With the study of a defect (r2SCAN+rVV10, against HSE06's band edges), we obtain for P on S's site in GeS2 [I-43m] a mid-gap defect formation energy in the most favourable chemical-potential limit of 1.27 eV.
Calculations on the H interstitial in trigonal Al3SbTe2 [No. 156] with the study of a defect (r2SCAN+rVV10, against HSE06's band edges) yield a mid-gap defect formation energy in the most favourable chemical-potential limit of 0.84 eV.
Calculations on interstitial H in BaSi3O7 [Ama2] with the study of a defect (r2SCAN, against HSE06's band edges) yield a mid-gap defect formation energy in the most favourable chemical-potential limit of 0.86 eV.
Calculations on the H interstitial in monoclinic Mo2SiSe2S4 [No. 14] with the study of a defect (r2SCAN+rVV10, against HSE06's band edges) yield a mid-gap defect formation energy in the most favourable chemical-potential limit of 1.72 eV.
With the study of a defect (r2SCAN, against HSE06's band edges), we obtain for the Sc vacancy in scheelite ScVO4 a mid-gap defect formation energy in the most favourable chemical-potential limit of 3.60 eV.